Calculated properties

Sr6SeTe5 (#12) by r²SCAN -> unit cell volume 876.7 Å³, number of atoms in the cell 24
IrTiZr (#74) by GAM -> unit cell volume 211.7 Å³, number of atoms in the cell 12, volume per atom 17.64 Å³
RhYP (#62) by PBE -> volume of the conventional unit cell (Z = 4) 207.1 Å³
GaLiS2 (#115) by PET-MAD-S 1.6+D3(BJ) (machine-learned potential) -> unit-cell volume (Z = 1) 77.45 Å³
Ba2CoSbO6 (Fm-3m) by r²SCAN (remark: not the ground state) -> cell volume V 529.4 Å³, number of formula units Z 4
Sc2Se3 (#70) by r²SCAN -> volume of the unit cell (Z = 16) 1940 Å³, volume per atom 24.25 Å³
InLaFr2I6 (#225) by r2SCAN+D3(BJ)-ATM -> cell volume (40 atoms) 2121 Å³
Si3C2 (Imm2) by rev-vdW-DF2 -> cell volume V 246.1 Å³, number of atoms in the cell 20, volume per atom 12.30 Å³
trigonal Mg3As2 by r2SCAN+rVV10 -> unit cell volume 105.1 Å³, number of atoms in the cell 5, volume per atom 21.01 Å³
Sc6GeTe5 (#12) by r²SCAN -> volume of the conventional unit cell (Z = 2) 597.6 Å³
Bi2Y (#64) by PBEsol -> volume of the conventional unit cell (Z = 8) 702.0 Å³, volume per atom 29.25 Å³
Mg2TlRbF6 (#225) by r²SCAN -> unit cell volume 539.6 Å³, number of formula units Z 4
K2SBr3Cl3 (Fmm2) by LDA -> unit cell volume (Z = 4) 902.3 Å³, volume per atom 25.06 Å³
InTlCs2Br4 (#10) by r2SCAN+SOC -> unit cell volume 339.5 Å³, number of formula units Z 1
Ga2Co2RhIrHf2 (#115) by PBEsol -> unit cell volume (Z = 1) 115.8 Å³, volume per atom 14.48 Å³
ZnCa2Ge (#11) by r²SCAN -> unit cell volume (Z = 2) 199.8 Å³